Computed values

crystal & space group & case & theory & result \\
\hline
alpha-lithium orthoborate & - & H$_\text{i}$ defect & HSE06 & (+/-) charge transition level above the VBM 4.03 eV; (+/-) charge transition level below the CBM 3.24 eV \\
As1 Co1 Hf1 & Pnma, No. 62 & - & HSE06 & theoretical band gap including spin-orbit coupling 0.00 eV \\